Computed values

CrMnCo4GaSn (P4/mmm) / DFT-r2SCAN / ρ_calc 8.96 g/cm^3 / signed distance to the hull of all other phases (positive above) 43 meV atom⁻¹ / E_coh per atom 4.04 eV/atom / total DOS at the Fermi energy 0.49 per eV per atom
a-Hf0.7Mg0.24Lu0.06O1.73 / r2SCAN+rVV10 (remark: a learned potential made the glass) / volumetric mass density 8.488 g/cm^3 / Young's modulus E 143.334 GPa / average number of nearest neighbors per cation 6.113 / average bond length 2.105 Å / formation energy per atom -3.582 eV/atom
amorphous Sb58Te42 / r2SCAN+rVV10 (remark: a learned potential made the glass) / density d 6.03 g/cm^3
La2HgO4 (Pnma) / DFT-r2SCAN / ρ_calc 7.00 g/cm^3 / signed distance to the hull of all other phases (positive above) 58 meV atom⁻¹ / E_coh per atom 5.58 eV/atom